Simulation summary

Sc2RuSi2 [C2/m]
functional: r2SCAN, harmonic
upper edge divided by lower edge of the lowest-frequency gap in the r2SCAN phonon spectrum (set to 1 without a gap): 1.06
zero-point energy (r2SCAN): 44.6 meV/atom
harmonic vibrational entropy at 298 K from r2SCAN: 124.5 J/(mol K)

Rb2HgP [R-3m]
functional: r2SCAN+rVV10, harmonic
upper edge divided by lower edge of the lowest-frequency gap in the r2SCAN phonon spectrum (set to 1 without a gap): 1.25
zero-point energy (r2SCAN): 17.3 meV/atom
harmonic vibrational entropy at 298 K from r2SCAN: 207.2 J/(mol K)

Zr2Ru [P4/mmm]
functional: r2SCAN, harmonic
upper edge divided by lower edge of the lowest-frequency gap in the r2SCAN phonon spectrum (set to 1 without a gap): 1
zero-point energy (r2SCAN): 29.2 meV/atom
harmonic vibrational entropy at 298 K from r2SCAN: 100.8 J/(mol K)

V2AlC MAX phase [P63/mmc], element: Al
functional: r2SCAN, harmonic
upper edge divided by lower edge of the lowest-frequency gap in the r2SCAN phonon spectrum (set to 1 without a gap): 1.61
zero-point energy (r2SCAN): 70.0 meV/atom
harmonic vibrational entropy at 298 K from r2SCAN: 66.4 J/(mol K)
average vibrational frequency of Al (r2SCAN): 276 cm⁻¹
Al-sublattice mean force constant at the r2SCAN level: 129 N/m
square root of the one-axis MSD of aluminum atoms at 0 K calculated with the r²SCAN functional: 0.0494 Å

Ti3CdC2 MAX phase, element: Cd, at: M
functional: r2SCAN, harmonic
upper edge divided by lower edge of the lowest-frequency gap in the r2SCAN phonon spectrum (set to 1 without a gap): 1.41
zero-point energy (r2SCAN): 66.3 meV/atom
harmonic vibrational entropy at 298 K from r2SCAN: 118.8 J/(mol K)
lowest phonon frequency at the M point (r2SCAN, negative if imaginary): 77 cm⁻¹
average vibrational frequency of Cd (r2SCAN): 96 cm⁻¹
Cd-sublattice mean force constant at the r2SCAN level: 66 N/m

Ni4SiB [Pnma]
functional: r2SCAN, harmonic
upper edge divided by lower edge of the lowest-frequency gap in the r2SCAN phonon spectrum (set to 1 without a gap): 1.14
zero-point energy (r2SCAN): 49.6 meV/atom
harmonic vibrational entropy at 298 K from r2SCAN: 144.0 J/(mol K)
harmonic vibrational heat capacity per unit volume at 298 K calculated with r2SCAN: 3.65 MJ/(m³·K)

Ti3SnN2 [P6_3/mmc]
functional: r2SCAN, harmonic
upper edge divided by lower edge of the lowest-frequency gap in the r2SCAN phonon spectrum (set to 1 without a gap): 1.49
zero-point energy (r2SCAN): 57.5 meV/atom
harmonic vibrational entropy at 298 K from r2SCAN: 126.0 J/(mol K)

SrPd2Zn3 [P6/mmm]
functional: r2SCAN+rVV10, harmonic
upper edge divided by lower edge of the lowest-frequency gap in the r2SCAN phonon spectrum (set to 1 without a gap): 1
zero-point energy (r2SCAN): 23.7 meV/atom
harmonic vibrational entropy at 298 K from r2SCAN: 235.2 J/(mol K)

BaGa2As2O7 [R32]
functional: r2SCAN, harmonic
upper edge divided by lower edge of the lowest-frequency gap in the r2SCAN phonon spectrum (set to 1 without a gap): 1.07
zero-point energy (r2SCAN): 63.6 meV/atom
harmonic vibrational entropy at 298 K from r2SCAN: 300 J/(mol K)

Ti2GaC MAX phase, element: Ga
functional: r2SCAN, harmonic
upper edge divided by lower edge of the lowest-frequency gap in the r2SCAN phonon spectrum (set to 1 without a gap): 1.05
zero-point energy (r2SCAN): 61.0 meV/atom
harmonic vibrational entropy at 298 K from r2SCAN: 84.8 J/(mol K)
average vibrational frequency of Ga (r2SCAN): 132 cm⁻¹
Ga-sublattice mean force constant at the r2SCAN level: 82 N/m
square root of the one-axis MSD of gallium atoms at 0 K calculated with the r²SCAN functional: 0.0456 Å

La2Rh3Si5 [Ibam]
functional: r2SCAN, harmonic
upper edge divided by lower edge of the lowest-frequency gap in the r2SCAN phonon spectrum (set to 1 without a gap): 1.06
zero-point energy (r2SCAN): 38.3 meV/atom
harmonic vibrational entropy at 298 K from r2SCAN: 291 J/(mol K)

Sm2BeO4 [Pna2_1]
functional: r2SCAN, harmonic
upper edge divided by lower edge of the lowest-frequency gap in the r2SCAN phonon spectrum (set to 1 without a gap): 1.05
zero-point energy (r2SCAN): 70.3 meV/atom
harmonic vibrational entropy at 298 K from r2SCAN: 137.9 J/(mol K)

Sc2MoO6 [P321], element: O
functional: r2SCAN, harmonic
upper edge divided by lower edge of the lowest-frequency gap in the r2SCAN phonon spectrum (set to 1 without a gap): 1.01
zero-point energy (r2SCAN): 70.0 meV/atom
harmonic vibrational entropy at 298 K from r2SCAN: 158.4 J/(mol K)
average vibrational frequency of O (r2SCAN): 439 cm⁻¹
O-sublattice mean force constant at the r2SCAN level: 212 N/m
square root of the one-axis MSD of oxygen atoms at 0 K calculated with the r²SCAN functional: 0.0552 Å

Tl2Ru2O7 [Fd-3m]
functional: r2SCAN, harmonic
upper edge divided by lower edge of the lowest-frequency gap in the r2SCAN phonon spectrum (set to 1 without a gap): 1.09
zero-point energy (r2SCAN): 56.7 meV/atom
harmonic vibrational entropy at 298 K from r2SCAN: 265 J/(mol K)

DyCu2BS4 [P3_121], element: Dy
functional: r2SCAN, harmonic
upper edge divided by lower edge of the lowest-frequency gap in the r2SCAN phonon spectrum (set to 1 without a gap): 1.13
zero-point energy (r2SCAN): 49.0 meV/atom
harmonic vibrational entropy at 298 K from r2SCAN: 226.4 J/(mol K)
average vibrational frequency of Dy (r2SCAN): 75 cm⁻¹
Dy-sublattice mean force constant at the r2SCAN level: 64 N/m
square root of the one-axis MSD of dysprosium atoms at 0 K calculated with the r²SCAN functional: 0.0397 Å

BaCdSiS4 [Ama2]
functional: r2SCAN+rVV10, harmonic
upper edge divided by lower edge of the lowest-frequency gap in the r2SCAN phonon spectrum (set to 1 without a gap): 1.11
zero-point energy (r2SCAN): 40.9 meV/atom
harmonic vibrational entropy at 298 K from r2SCAN: 222.6 J/(mol K)

NbO(AsO4) [Pnma]
functional: r2SCAN, harmonic
upper edge divided by lower edge of the lowest-frequency gap in the r2SCAN phonon spectrum (set to 1 without a gap): 1.34
zero-point energy (r2SCAN): 76.8 meV/atom
harmonic vibrational entropy at 298 K from r2SCAN: 132.3 J/(mol K)

cubic Ti2C
functional: r2SCAN, harmonic
upper edge divided by lower edge of the lowest-frequency gap in the r2SCAN phonon spectrum (set to 1 without a gap): 1.58
zero-point energy (r2SCAN): 70.6 meV/atom
harmonic vibrational entropy at 298 K from r2SCAN: 50.4 J/(mol K)

Co2Mn7N9 [C2/m]
functional: r2SCAN, harmonic
upper edge divided by lower edge of the lowest-frequency gap in the r2SCAN phonon spectrum (set to 1 without a gap): 1
zero-point energy (r2SCAN): 60.1 meV/atom
harmonic vibrational entropy at 298 K from r2SCAN: 331 J/(mol K)
harmonic vibrational heat capacity per unit volume at 298 K calculated with r2SCAN: 3.79 MJ/(m³·K)

Co6BeSi12 [C2/m], element: Be
functional: r2SCAN, harmonic
upper edge divided by lower edge of the lowest-frequency gap in the r2SCAN phonon spectrum (set to 1 without a gap): 1.02
zero-point energy (r2SCAN): 55.7 meV/atom
harmonic vibrational entropy at 298 K from r2SCAN: 378 J/(mol K)
average vibrational frequency of Be (r2SCAN): 311 cm⁻¹
Be-sublattice mean force constant at the r2SCAN level: 59 N/m
square root of the one-axis MSD of beryllium atoms at 0 K calculated with the r²SCAN functional: 0.0879 Å

K3Bi2InS6 [P-3m1]
functional: r2SCAN+rVV10, harmonic
upper edge divided by lower edge of the lowest-frequency gap in the r2SCAN phonon spectrum (set to 1 without a gap): 1
zero-point energy (r2SCAN): 28.7 meV/atom
harmonic vibrational entropy at 298 K from r2SCAN: 433 J/(mol K)

Sr2LaSbO6 [P2_1/c]
functional: r2SCAN, harmonic
upper edge divided by lower edge of the lowest-frequency gap in the r2SCAN phonon spectrum (set to 1 without a gap): 1.03
zero-point energy (r2SCAN): 54.5 meV/atom
harmonic vibrational entropy at 298 K from r2SCAN: 243 J/(mol K)

Ca5Cu2Ga2As4S2 [R-3m]
functional: r2SCAN+rVV10, harmonic
upper edge divided by lower edge of the lowest-frequency gap in the r2SCAN phonon spectrum (set to 1 without a gap): 1
zero-point energy (r2SCAN): 32.1 meV/atom
harmonic vibrational entropy at 298 K from r2SCAN: 483 J/(mol K)

CaAs2O6 [P-31m]
functional: r2SCAN, harmonic
upper edge divided by lower edge of the lowest-frequency gap in the r2SCAN phonon spectrum (set to 1 without a gap): 1
zero-point energy (r2SCAN): 81.2 meV/atom
harmonic vibrational entropy at 298 K from r2SCAN: 134.1 J/(mol K)